- CaBa$_2$Te$_3$ (P$\bar{3}$m1): r2SCAN+rVV10 volume of the conventional unit cell 235.2 Å³, number of formula units Z 1, volume per atom 39.20 Å³